According to r2SCAN+U, GaVF6 (R-3) (temp. 300 K) has a phonon frequency below which 50% of the heat is carried for a grain size of 100 nm of 95 1/cm and a phonon frequency below which 90% of the heat is carried for a grain size of 100 nm of 308 1/cm.

At the hybrid DFT (HSE06) level, the Ba 3d5/2 core level of Ba2H3Br (P-3m1) shows an electron binding energy with the valence band edge E_v taken as zero of 775.68 eV.

According to DFT (r2SCAN), AgSc5S8 (F-43m) (temp. 300 K) has a median free path ℓ of the phonons that carry heat of 52 nm, a median group speed of heat-conducting phonon modes of 2.4 km/s and a median lifetime of heat-carrying phonons of 20 ps.

According to r2SCAN+rVV10, Ag2Cu2Cl7 (C2/m) has an average volume per atom of 24.1 Å^3/atom.

According to r2SCAN with HSE06 band edges, Si vacancy in BaZn2Si2O7 (Cmcm) has a N_unpaired (q = +2) of 0.00, a N_unpaired (q = +1) of 1, a N_unpaired (q = 0) of 0.00, a N_unpaired (q = -1) of 1, a N_unpaired (q = -2) of 0.00 and a N_unpaired (q = -4) of 0.00.

At the DFT (r2SCAN) level, a dilute Pt impurity in Ta5NbC6 (C2/m) shows an enthalpy of dissolution per Pt atom of 3.30 eV, an enthalpy of solution of Pt at saturation of 4.02 eV and a volume change per Pt solute atom of 15.1 Å3.

According to DFT (r2SCAN), YSc2Pd4Al (R-3m) has a lightness (L*) of 75, an a* value of 3, a CIE 1976 b* coordinate of 10 and a CIELAB chroma of 11.

According to PBEsol+DMFT, OsCuO3 (R-3) has a maximum long-time d-shell magnetic moment in the paramagnetic phase of 0.837 Bohr magnetons and a max. d-shell μ_inst of 0.976 Bohr magnetons.

According to r2SCAN+SOC, p-type conduction in In2AlF9 (P321) has a Seebeck coefficient at 900 K and a carrier concentration of 1e+18 cm⁻³ of 885 uV/K, a Seebeck coefficient at 900 K and a carrier concentration of 1e+19 cm⁻³ of 686 uV/K, a Seebeck coefficient at 900 K and a carrier concentration of 1e+20 cm⁻³ of 488 uV/K and a Seebeck coefficient at 900 K and a carrier concentration of 1e+21 cm⁻³ of 289 uV/K.

According to DFT (r2SCAN), PbHg2CdF8 (I-4m2) has a m_e* (DOS) of 1.9 m_e, an effective density of states in the conduction band at 300 K of 6.8e+19 cm⁻³, a CB1–CB2 separation of 1.91 eV, a hole eff. mass of 3.6 m_e, a m*_DOS,h of 6.4 m_e and a hole effective density of states (Nv) at 300 K of 4e+20 cm⁻³.

According to DFT (r2SCAN), Ti7Zn2In3 (Fmmm) has an elastic stiffness C11 of 205 GPa, an elastic stiffness C12 of 71.9 GPa, an elastic stiffness C13 of 30.4 GPa, an elastic stiffness C22 of 148 GPa, an elastic stiffness C23 of 81.1 GPa and an elastic stiffness C33 of 199 GPa.

At the DFT (r2SCAN) level, NH4At (Imm2) (under biaxial strain of -1% in the (001) plane) (remark: doubtful: two programs disagree under PBEsol) shows a cell parameter along the c axis of 5.219 Å.

According to DFT (r2SCAN), TiCoIrSn (F-43m) has a magnetization M of 0.50 Bohr magnetons per atom.

According to r2SCAN+rVV10, Ba6Pt2AsI3 (C2/m) has an unscreened plasma frequency of 1.21 eV, a √⟨v_F²⟩ of 1.84 ×10⁵ m/s, a ρ·λ of 65.1 ×10⁻¹⁶ Ω m², a lowest Drude plasma frequency of 1.05 eV, a max. plasma freq. of 1.41 eV and a ρ_0λ along the best axis of 48.5 ×10⁻¹⁶ Ω m².

At the DFT (r2SCAN) level, BaNbF6 (R-3m) shows a hydrostatic pressure coefficient of the energy gap of 3.8 meV/GPa, a theoretical slope of E_g versus the natural logarithm of volume of -0.16 eV, a theoretical rate of change of the minimum vertical gap with the natural logarithm of volume of -0.52 eV, a volume dependence of the magnetic moment, ∂ln m/∂ln V of 0.03 and a bulk modulus B of 41.7 GPa.

According to r2SCAN+rVV10, BaSeF (C2/m) has a principal component of the electric field gradient at the barium site of 6.55 ×10²¹ V/m², a barium electric field gradient (EFG) asymmetry parameter of 0.63, a magnitude of e²qQ/h at the Ba site of 37.4 MHz, a highest Ba NQR frequency of 19.9 MHz, a principal component of the electric field gradient at the selenium site of 61.0 ×10²¹ V/m² and a selenium electric field gradient (EFG) asymmetry parameter of 0.09.